First-principles data

ordered In0.25Al0.75N (space group #8); r2SCAN; rms deviation of nitrogen atoms from their equilibrium positions along one axis at 0 K: 4.9 pm; rms deviation of nitrogen atoms from their equilibrium positions along one axis at 300 K: 6.3 pm; rms deviation of aluminum atoms from their equilibrium positions along one axis at 0 K: 4.3 pm; rms deviation of aluminum atoms from their equilibrium positions along one axis at 300 K: 5.9 pm; rms deviation of indium atoms from their equilibrium positions along one axis at 0 K: 3.2 pm; rms deviation of indium atoms from their equilibrium positions along one axis at 300 K: 6.2 pm
chalcopyrite GaAs0.5P0.5; r2SCAN; rms deviation of phosphorus atoms from their equilibrium positions along one axis at 0 K: 4.7 pm; rms deviation of phosphorus atoms from their equilibrium positions along one axis at 300 K: 8.0 pm; rms deviation of gallium atoms from their equilibrium positions along one axis at 0 K: 4.2 pm; rms deviation of gallium atoms from their equilibrium positions along one axis at 300 K: 8.6 pm; rms deviation of arsenic atoms from their equilibrium positions along one axis at 0 K: 3.9 pm; rms deviation of arsenic atoms from their equilibrium positions along one axis at 300 K: 8.0 pm
Mg6 S5 Se1 (space group #12); r2SCAN; rms deviation of magnesium atoms from their equilibrium positions along one axis at 0 K: 6.0 pm; rms deviation of magnesium atoms from their equilibrium positions along one axis at 300 K: 9.7 pm; rms deviation of sulfur atoms from their equilibrium positions along one axis at 0 K: 5.1 pm; rms deviation of sulfur atoms from their equilibrium positions along one axis at 300 K: 8.2 pm; rms deviation of selenium atoms from their equilibrium positions along one axis at 0 K: 4.1 pm; rms deviation of selenium atoms from their equilibrium positions along one axis at 300 K: 8.0 pm